Simulation summary

cubic NiPSe (P2_13) by DFT (r2SCAN) -> colour CIELAB (L*) 74, colour CIELAB (a*) 0.00, colour CIELAB (b*) -5, colour CIELAB (C*) 5
cubic Al12RhSc4 (Im-3m) by DFT (r2SCAN) -> colour CIELAB (L*) 81, colour CIELAB (a*) -2, colour CIELAB (b*) 3, colour CIELAB (C*) 3
rhombohedral O6PtSr2Zn (R-3) by DFT (r2SCAN) -> colour CIELAB (L*) 39, colour CIELAB (a*) 12, colour CIELAB (b*) -9, colour CIELAB (C*) 15
orthorhombic AgCZr2 (Cmcm) by DFT (r2SCAN) -> colour CIELAB (L*) 75, colour CIELAB (a*) 6, colour CIELAB (b*) 7, colour CIELAB (C*) 9
rhombohedral Ag6Au8Pt (R-3) by DFT (r2SCAN) -> colour CIELAB (L*) 83, colour CIELAB (a*) 2, colour CIELAB (b*) 11, colour CIELAB (C*) 12
NiGeTe (P21/c) by DFT (r2SCAN) -> colour CIELAB (L*) 82, colour CIELAB (a*) -2, colour CIELAB (b*) 1, colour CIELAB (C*) 2
tetragonal AuHf2Pt2 (P4/mbm) by DFT (r2SCAN) -> colour CIELAB (L*) 73, colour CIELAB (a*) 1, colour CIELAB (b*) 3, colour CIELAB (C*) 3
Pd6BiSe2 (I4mm) by DFT (r2SCAN) -> colour CIELAB (L*) 81, colour CIELAB (a*) -1, colour CIELAB (b*) 6, colour CIELAB (C*) 6
orthorhombic Ca3Ge3Ir2 (Cmcm) by DFT (r2SCAN) -> colour CIELAB (L*) 73, colour CIELAB (a*) 0.00, colour CIELAB (b*) 2, colour CIELAB (C*) 2
cubic HfIrNi4 (F-43m) by DFT (r2SCAN) -> colour CIELAB (L*) 81, colour CIELAB (a*) -2, colour CIELAB (b*) 2, colour CIELAB (C*) 3
Au4Zn5Al (C2/m) by DFT (r2SCAN) -> colour CIELAB (L*) 90, colour CIELAB (a*) 1, colour CIELAB (b*) 2, colour CIELAB (C*) 2
rhombohedral Ag2Ca4Zn (R-3m) by DFT (r2SCAN) -> colour CIELAB (L*) 84, colour CIELAB (a*) 6, colour CIELAB (b*) 19, colour CIELAB (C*) 20
tetragonal Bi2CLa2Sc2 (I4/mmm) by r²SCAN+rVV10 -> colour CIELAB (L*) 67, colour CIELAB (a*) -2, colour CIELAB (b*) -3, colour CIELAB (C*) 4
monoclinic Mn2V9 (C2/m) by DFT (r2SCAN) -> colour CIELAB (L*) 81, colour CIELAB (a*) 0.00, colour CIELAB (b*) 3, colour CIELAB (C*) 3
tetragonal Rh9ScZr2 (P4/mmm) by DFT (r2SCAN) -> colour CIELAB (L*) 81, colour CIELAB (a*) 11, colour CIELAB (b*) 5, colour CIELAB (C*) 12
hexagonal Ba2Ga3Zn6 (P-62m) by DFT (r2SCAN) -> colour CIELAB (L*) 80, colour CIELAB (a*) 2, colour CIELAB (b*) 7, colour CIELAB (C*) 8
orthorhombic PtSi2 (Cmce) by DFT (r2SCAN) -> colour CIELAB (L*) 71, colour CIELAB (a*) 1, colour CIELAB (b*) -1, colour CIELAB (C*) 2
tetragonal CLa2Sb2Sc2 (I4/mmm) by DFT (r2SCAN) -> colour CIELAB (L*) 66, colour CIELAB (a*) -2, colour CIELAB (b*) -4, colour CIELAB (C*) 4
rhombohedral Ag3Br8Ir (R-3m) by r²SCAN+rVV10 -> colour CIELAB (L*) 40, colour CIELAB (a*) -2, colour CIELAB (b*) -3, colour CIELAB (C*) 4
orthorhombic SbSc5Se4 (Immm) by DFT (r2SCAN) -> colour CIELAB (L*) 54, colour CIELAB (a*) 6, colour CIELAB (b*) -5, colour CIELAB (C*) 7
orthorhombic B2TaTi (Amm2) by DFT (r2SCAN) -> colour CIELAB (L*) 75, colour CIELAB (a*) 0.00, colour CIELAB (b*) 6, colour CIELAB (C*) 6
tetragonal La2Pd2Pt4Si (I4/mmm) by DFT (r2SCAN) -> colour CIELAB (L*) 76, colour CIELAB (a*) 3, colour CIELAB (b*) 3, colour CIELAB (C*) 4
tetragonal Al3AuSr (I4mm) by DFT (r2SCAN) -> colour CIELAB (L*) 81, colour CIELAB (a*) 0.00, colour CIELAB (b*) 4, colour CIELAB (C*) 4
monoclinic FeGeP6 (C2/m) by DFT (r2SCAN) -> colour CIELAB (L*) 73, colour CIELAB (a*) 1, colour CIELAB (b*) -3, colour CIELAB (C*) 3